Calculated properties

Crystal  Space group  Method  Result
V₆O  P3̄1m, trigonal  r²SCAN  volume of the conventional unit cell 86.54 Å³; number of formula units Z 1
PbZnB₂O₅  C2, monoclinic  r2SCAN+rVV10  cell volume (Z = 2) 215.5 Å³
Li5Al6F4  P-3m1  r2SCAN+rVV10  unit cell volume 175.7 Å³; number of atoms in the cell 15; volume per atom 11.71 Å³
LiTeO₃F  C2/m, monoclinic  HSE06+D3(BJ)  conventional cell volume 337.2 Å³; number of formula units Z 4
Ni3Zn  I4/mmm  MS1  volume of the unit cell (Z = 2) 87.34 Å³
PrCu2Ge2  I4/mmm  GGA-PBE  unit cell volume (Z = 2) 180.5 Å³
hafnium(IV) silicate  P2₁, monoclinic  MACE-MPA-0 (machine-learned potential)  cell volume V (24 atoms) 490.9 Å³
MgPtCu₂  P4/mmm, tetragonal  r²SCAN  cell volume V (4 atoms) 54.17 Å³
Y₂BiO₂  I4/mmm, tetragonal  LDA  cell volume V (10 atoms) 191.3 Å³
AgScGeO₄  I4̄, tetragonal  WC  conventional cell volume (Z = 2) 225.6 Å³; volume per atom 16.11 Å³
Pd₃Fe  C2/m, monoclinic  MACE-MPA-0 (machine-learned potential)  volume of the unit cell (8 atoms) 118.7 Å³; volume per atom 14.84 Å³
MnO₃Cl  Cmc2₁, orthorhombic  GGA-PBE  unit cell volume 473.4 Å³; number of atoms in the cell 20
CsCuTiSe3  P21/m  r²SCAN  cell volume V 313.3 Å³; number of atoms in the cell 12; volume per atom 26.11 Å³
39R-carborundum  R3m, rhombohedral  GGA-PBEsol  unit cell volume (hexagonal axes, 78 atoms) 807.4 Å³
NaTa₃O₈  Ibam, orthorhombic  r²SCAN  unit-cell volume 529.9 Å³; number of formula units Z 4
Ni4Cu3  I4/mmm  r²SCAN  conventional cell volume (14 atoms) 152.6 Å³; volume per atom 10.90 Å³